| Crystal | Space group | Case | Theory | Surface EA [eV] |
|---|---|---|---|---|
| AgZnGaTe3 | Cm | (010) surface, 6.5 Å film | mTASK | 3.3 |
| CoCO₃(10-10) surface | R-3c | outermost layer O, subsurface CoCO, from the bulk band edges | r²SCAN+U | 3.6 |
| tetragonal CsAuI₃ perovskite(112) surface | - | outermost layer I, subsurface I and Cs₂Au₂I₂, from the bulk band edges | r²SCAN+rVV10 | 5.4 |
| RbGd2CuSe4 | Cmcm | (001) surface, ending in Se over Gd, from the bulk band edges | HSE06 hybrid DFT | 3.8 |